DFT results

Compound	Symmetry	Functional	Remark	Result
Hf₅OsSb₂	I4/mcm	DFT (r2SCAN)	-	volume of the unit cell (Z = 4) 678.1 Å³
Nb2MoTe6	C2/m	r2SCAN+D3(BJ)	-	volume of the unit cell 479.5 Å³; number of atoms in the cell 18
YInSSe	R3m	SevenNet-0 (machine-learned potential)	-	volume of the unit cell (hexagonal axes, 12 atoms) 332.8 Å³
Y2Ni8SnGe	Immm	DFT (r2SCAN)	-	volume of the unit cell 344.9 Å³; number of formula units Z 2
Nb₂AsP	Imm2	DFT (PBEsol)	-	volume of the unit cell 391.9 Å³; number of formula units Z 6
YVO₄	I4₁/amd	DFT (r2SCAN)	-	volume of the unit cell (Z = 4) 319.4 Å³
AuCu₂	Immm	PET-OMAD-S (machine-learned potential)	-	volume of the unit cell (6 atoms) 79.73 Å³
K3SeS2	P31m	r2SCAN+rVV10	-	volume of the unit cell (Z = 2) 372.5 Å³; volume per atom 31.04 Å³
Hg8Zn3ReTe12	P1	r2SCAN+rVV10	-	volume of the unit cell (Z = 1) 778.6 Å³
Pb3ZrTi2O9	P4mm	DFT (r2SCAN)	doubtful: it relaxed to a cell whose proportions differ from the given one's by over 8%	volume of the unit cell 202.0 Å³; number of atoms in the cell 15
Sc₂AuAg₃	P4mm	DFT (PBEsol)	-	volume of the unit cell (Z = 1) 107.8 Å³
Li₂SrRu₂O₇	I4/mmm	DFT (r2SCAN)	-	volume of the unit cell (24 atoms) 261.4 Å³